Computed values

Task: estimate the DFT-r2SCAN result for Ca2AgCoN2 [Pmmm].
Answer: band-gap shift per unit pressure -45.7 meV/GPa, calculated slope of Eg versus the natural logarithm of volume 3.96 eV, calculated direct-gap volume deformation potential aV 3.58 eV, volume scaling exponent of the magnetic moment 0.67 and inverse volume compressibility 86.6 GPa

Task: estimate the r²SCANh result for MgInGaO4 [R3m].
Answer: formation energy from the elements -2.27 eV per atom

Task: estimate the DFT-r2SCAN result for Pd5In2Ge [Pbam].
Answer: imaginary part of the dielectric constant due to interband transitions at 3 eV 9.2 and imaginary part of the dielectric constant due to interband transitions at 5 eV 6.9

Task: estimate the r²SCAN+rVV10 result for Cs4Y3UTe8 [R-3m].
Answer: effective density of states in the valence band at room temperature 1.5e+20 per cm³, E(VB) − E(VB−1) in the spin channel of the valence-band maximum 0.00 eV and absolute energy difference between the majority- and minority-spin VBMs 1.30 eV

Task: estimate the DFT-PBEsol result for Y2BiC2 [I4/mmm].
Answer: formation energy from the elements 0.28 eV per atom

Q: What does DFT-r2SCAN give for ZnIn2Ga3 [Cm] (remark: metallic, and in good metals electrons carry most of the heat)?
A: The bulk modulus divided by modulus of rigidity is 3.71, the longitudinal wave speed cL is 3.25 km s⁻¹, the speed of sound (transverse waves) is 1.45 km s⁻¹, the mean sound speed is 1.63 km s⁻¹, the Debye temperature θD is 178 K and the theoretical minimum κL is 0.46 W m-1 K-1.

Task: estimate the EAM (force field) result for NiTaMo4 [Cmmm].
Answer: softest optical mode frequency at q = 0 (negative if unstable) 111.0 cm-1

Task: estimate the r²SCAN+rVV10 result for the (0001) surface of Ca2SnSe3 [P-3m1] (outermost layer half a layer of Sn, subsurface Se).
Answer: lowest empty surface level below the bottom of the conduction band 0.40 eV and isotropic surface stress f (tensile positive) 0.5 N/m

Task: estimate the r²SCAN+rVV10 result for GeAsSe glass (atomic ratio Ge:As:Se = 21:9:70) (remark: a learned potential made the glass; this method failed its lab check; its conductivities tend to be low).
Answer: κ at room temperature in the Allen-Feldman model 0.144 W m-1 K-1 and thermal diffusivity D at room temperature 0.114 mm²/s

Q: What does r²SCAN+rVV10 give for Ba2NpS4 [Pbam]?
A: The density-of-states mass of conduction electrons is 5.3 m0, the effective density of states in the conduction band at room temperature is 3e+20 per cm³, the separation between the lowest conduction band and the next one of the same spin is 0.00 eV, the spin splitting between the conduction band edges is 0.93 eV, the hole effective mass mp* is 7.6 m0 and the hole density-of-states effective mass is 8.9 m0.

Q: What does DFT-r2SCAN give for YAuOTe [Cmme]?
A: The elastic constant C11 is 157 GPa, the elastic constant C12 is 47.1 GPa, the elastic constant C13 is 58.3 GPa, the elastic constant C22 is 163 GPa, the elastic constant C23 is 44.2 GPa and the elastic constant C33 is 129 GPa.

Task: estimate the DFT-r2SCAN result for Nb6InBi [Pm-3].
Answer: softest optical mode frequency at q = 0 (negative if unstable) 79.16 cm-1

Q: What does r²SCAN+rVV10 give for CuGa2(SeO3)4 [P21/c]?
A: The elastic constant C44 is 22.6 GPa, the elastic constant C55 is 21.5 GPa, the elastic constant C66 is 14.8 GPa, the elastic constant C15 is 0.4 GPa, the elastic constant C25 is -7.3 GPa and the elastic constant C35 is -6.1 GPa.

Task: estimate the DFT-r2SCAN result for CaLaCuSe2S [Cmcm].
Answer: bulk modulus divided by modulus of rigidity 2.07, longitudinal wave speed cL 4.18 km s⁻¹, speed of sound (transverse waves) 2.27 km s⁻¹, mean sound speed 2.53 km s⁻¹, Debye temperature θD 261 K and theoretical minimum κL 0.58 W m-1 K-1

Q: What does DFT-PBEsol give for LiBSe2 [I-42d] (-1.5% uniaxial strain along [001])?
A: The average volume per atom is 17.4 Å3/atom.

Task: estimate the DFT-r2SCAN result for ZnScNb2N5 [Cm].
Answer: formation energy from the elements -1.06 eV per atom

Q: What does DFT-PBEsol give for strontium metavanadate [C2/m] (under an applied pressure of 2 GPa)?
A: The softest optical mode frequency at q = 0 (negative if unstable) is 99.70 cm-1, the orientationally averaged electronic relative permittivity εr,∞ is 5.211 and the directionally averaged long-wavelength refractive index is 2.283.

Q: What does r²SCAN+rVV10 give for Cd3ZnTe4 [I-42m]?
A: The total magnetic moment per atom is 0.00 Bohr magnetons per atom.

Q: What does DFT-r2SCAN give for titanium(IV) nitride [Pnma]?
A: The softest optical mode frequency at q = 0 (negative if unstable) is -64.60 cm-1.

Q: What does DFT-r2SCAN give for K3YSi2O7 [P63/mmc]?
A: The O 2p electron count per atom (filled states) is 5.2 and the band center ε_2p − E_VBM of occupied O states is -2.13 eV.

Q: What does DFT-HSE06 give for CuInOTe [P4/nmm]?
A: The D(E) averaged from about 0.2 eV below to about 0.2 eV above EF is 0.213 states/eV per atom.

Experiment gives unstrained Ga2Se3 (β, Cc) a band gap of 1.98 eV (300 K, electrical).
Q: What does DFT-HSE06 give for β-gallium(III) selenide [Cc] (applied [100]–[010] shear of +5.4%)?
A: The calculated Eg^dir is 2.080 eV.

Q: What does DFT-r2SCAN give for AgAu4Zn2Si [R-3m]?
A: The EFG asymmetry parameter η at the Ag site is 0.00, the principal EFG component Vzz at the Zn site is 5.69 ×10²¹ V/m², the EFG asymmetry parameter η at the Zn site is 0.00, the abs(CQ) for Zn is 16.8 MHz and the highest Zn NQR frequency is 5.03 MHz.

Q: What does DFT-r2SCAN give for Ba2Rh3IrSn4 [P-4m2]?
A: The unscreened Drude plasma frequency ħω_p is 3.45 eV, the lowest unscreened intraband plasma energy over electric-field directions is 1.76 eV, the lowest plasmon excitation energy is 11.60 eV, the plasmonic figure of merit −ε′/ε″ at 633 nm is 0.17, the fraction of incident sunlight absorbed by an opaque specimen is 40 % and the visible transmittance T_vis at a film thickness of 10 nm is 33 %.

Task: estimate the r²SCAN + spin-orbit coupling result for YAgS2 [P-421m].
Answer: valence-band spin splitting 0.00 meV and spin splitting ΔCB 0.00 meV

Task: estimate the r²SCAN with HSE06 band edges result for a La vacancy in La2MgGeO6 [R-3].
Answer: unpaired-spin count for q = +3 0.00, unpaired-spin count for q = +1 0.00, unpaired-spin count for q = -2 1 and unpaired-spin count for q = -3 0.00

Task: estimate the DFT-r2SCAN result for Ca3NF3 [Pm-3m].
Answer: density-of-states mass of conduction electrons 0.51 m0, effective density of states in the conduction band at room temperature 9e+18 per cm³, spacing of the two lowest CBs 0.17 eV, hole effective mass mp* 0.82 m0, hole density-of-states effective mass 1.9 m0 and effective density of states in the valence band at room temperature 6.5e+19 per cm³

Q: What does r²SCAN+D3(BJ) give for C2H3AgClN [P21/m] (at 0.5 GPa)?
A: The CBM effective mass is 1.79 m0.

Q: What does DFT-HSE06 give for a pair made of an In vacancy and a N atom occupying an O lattice site in bixbyite indium oxide?
A: The metastable (1+/0) charge transition level above the VBM is 2.36 eV and the metastable (1+/0) charge transition level below the CBM is 0.24 eV.

Q: What does r²SCAN+U+rVV10 give for Cs5FeO4 [P21/c]?
A: The bulk modulus B0 is 27 GPa.

Task: estimate the r²SCAN + spin-orbit coupling result for Ba2Sn [Pnma] (remark: The undoped crystal's own electrons and holes change the coefficient by 10 μV/K or more up to 10¹⁹ per cm³ at 600 K and up to 10²⁰ at 900 K, and the second set's often at heavier doping and lower temperature too. Those values, of which some even have their sign reversed, hang on the gap, and on giving electrons and holes the same relaxation time. r2SCAN usually makes a gap too narrow. HSE06 gives these bands a gap of 0.38 eV).
Answer: undoped conductivity σ along lattice vector a divided by scattering time τ at room temperature 0.0054 ×10¹⁸ per Ω m s, undoped conductivity σ along lattice vector a divided by scattering time τ at 600 K 0.16 ×10¹⁸ per Ω m s, undoped conductivity σ along lattice vector a divided by scattering time τ at 900 K 0.72 ×10¹⁸ per Ω m s, intrinsic b-axis conductivity normalised by the relaxation time τ at room temperature 0.022 ×10¹⁸ per Ω m s, intrinsic b-axis conductivity normalised by the relaxation time τ at 600 K 0.54 ×10¹⁸ per Ω m s and intrinsic b-axis conductivity normalised by the relaxation time τ at 900 K 1.9 ×10¹⁸ per Ω m s

Task: estimate the DFT-r2SCAN result for a pair made of a Ga atom occupying a Si lattice site and a B atom occupying a Si lattice site in 4H-silicon carbide [P63mc].
Answer: (0/1-) charge transition level above the VBM 0.23 eV and (1-/2-) charge transition level above the VBM 0.73 eV